Simulation summary

r2SCAN meta-GGA gives Ag2HgSiSe2S2 [Fmm2, orthorhombic] an isochoric heat capacity CV at T = 50 K of 82.4 J/(mol K), an isochoric heat capacity CV at T = 100 K of 129.6 J/(mol K), an isochoric heat capacity CV at T = 200 K of 169.6 J/(mol K), an isochoric heat capacity CV at T = 298 K of 184.0 J/(mol K), an isochoric heat capacity CV at T = 600 K of 195.2 J/(mol K) and an isochoric heat capacity CV at T = 1000 K of 197.6 J/(mol K).
r2SCAN+U gives Co(SO4)F [P-1, triclinic] an isochoric heat capacity CV at T = 50 K of 17.5 J/(mol K), an isochoric heat capacity CV at T = 100 K of 49.7 J/(mol K), an isochoric heat capacity CV at T = 200 K of 93.1 J/(mol K), an isochoric heat capacity CV at T = 298 K of 117.6 J/(mol K), an isochoric heat capacity CV at T = 600 K of 152.6 J/(mol K) and an isochoric heat capacity CV at T = 1000 K of 165.2 J/(mol K).
r2SCAN+U predicts that RbWO(P2O7) [P21/c, monoclinic] has an isochoric heat capacity CV at T = 50 K of 47 J/(mol K), an isochoric heat capacity CV at T = 100 K of 96 J/(mol K), an isochoric heat capacity CV at T = 200 K of 161 J/(mol K), an isochoric heat capacity CV at T = 298 K of 200 J/(mol K), an isochoric heat capacity CV at T = 600 K of 259 J/(mol K) and an isochoric heat capacity CV at T = 1000 K of 282 J/(mol K).
r2SCAN meta-GGA predicts that M-ErTaO4 has an isochoric heat capacity CV at T = 50 K of 19.8 J/(mol K), an isochoric heat capacity CV at T = 100 K of 49.8 J/(mol K), an isochoric heat capacity CV at T = 200 K of 90.6 J/(mol K), an isochoric heat capacity CV at T = 298 K of 112.8 J/(mol K), an isochoric heat capacity CV at T = 600 K of 138.0 J/(mol K) and an isochoric heat capacity CV at T = 1000 K of 145.2 J/(mol K).